Computed values

r²SCAN run on BaSrBe4As4 in Cmmm finished: net moment per formula unit = 0.00 μB